DFT results

C8H6AgN3 (space group P21/c) | r2SCAN+rVV10 | nearest-neighbour C–H distance 1.08 Å | nearest-neighbour C–N distance 1.34 Å | C–C nearest-neighbor distance 1.38 Å | nearest-neighbour Ag–N distance 2.14 Å
tetragonal ZnCuBr4 (space group I-4, no. 82) | r2SCAN+rVV10 | nearest-neighbour Cu–Br distance 2.39 Å | nearest-neighbour Zn–Br distance 2.42 Å
NbNiAl2 (space group P4/mmm) | r²SCAN | nearest-neighbour Ni–Al distance 2.47 Å | Nb–Nb nearest-neighbor distance 2.86 Å
orthorhombic CuY4Te (space group Pnma, no. 62) | r²SCAN | nearest-neighbour Y–Cu distance 2.86 Å | nearest-neighbour Y–Te distance 3.19 Å
tetragonal CuCs2Cl5 (space group I4mm, no. 107) | r2SCAN+rVV10 | nearest-neighbour Cu–Cl distance 2.21 Å | nearest-neighbour Cs–Cl distance 3.52 Å
monoclinic PdPBr3 (space group C2/m, no. 12) | r2SCAN+rVV10 | nearest-neighbour P–Br distance 2.20 Å | nearest-neighbour Pd–P distance 2.23 Å | nearest-neighbour Pd–Br distance 2.55 Å
Sc2PtGa8 (space group P4/mmm) | r²SCAN | nearest-neighbour Pt–Ga distance 2.54 Å | Ga–Ga nearest-neighbor distance 2.82 Å | nearest-neighbour Sc–Ga distance 2.86 Å
monoclinic SnFe2Na3O6 (space group C2, no. 5) | r2SCAN+U | nearest-neighbour Fe–O distance 2.05 Å | nearest-neighbour Sn–O distance 2.08 Å | nearest-neighbour Na–O distance 2.34 Å
tetragonal Sc3CaSe4 (space group P4/mmm, no. 123) | r²SCAN | nearest-neighbour Sc–Se distance 2.66 Å | nearest-neighbour Ca–Se distance 2.79 Å
orthorhombic Ga3NiZr4 (space group Pmm2, no. 25) | r²SCAN | Ga–Ga nearest-neighbor distance 2.51 Å | nearest-neighbour Ni–Ga distance 2.52 Å | nearest-neighbour Zr–Ni distance 2.66 Å | nearest-neighbour Zr–Ga distance 2.79 Å
cubic RuCoScGe (space group F-43m, no. 216) | r²SCAN | nearest-neighbour Co–Ge distance 2.61 Å | nearest-neighbour Sc–Co distance 2.61 Å | nearest-neighbour Sc–Ru distance 2.61 Å
cubic TcYb2H6 (space group Fm-3m, no. 225) | r²SCAN | nearest-neighbour Tc–H distance 1.76 Å | nearest-neighbour Yb–H distance 2.51 Å